We ran Tersoff (force field) on trigonal GeSi (P3̄m1, No. 164) and found that its cell volume V (4 atoms) is 85.08 Å³ and its volume per atom is 21.27 Å³.